compound & symmetry & method & result \\
\hline
monoclinic Au$_2$Cu$_5$Pd$_2$ & C2/m, No. 12 & DFT (r2SCAN) & average partial charge on palladium by Bader partitioning -0.24 e; average partial charge on copper by Bader partitioning 0.22 e; average partial charge on gold by Bader partitioning -0.32 e \\
Hf4CoZn3 & P4/mmm & DFT (r2SCAN) & average partial charge on hafnium by Bader partitioning 1.15 e; average partial charge on cobalt by Bader partitioning -1.33 e; average partial charge on zinc by Bader partitioning -1.09 e \\